Compound & Symmetry & Theory & Wavelength (dip in reflectance) [nm] & Reflectance (dip in reflectance) [%] \\
\hline
NbPd$_2$Zn$_3$ & P4/mmm & r²SCAN & 470 & 47 \\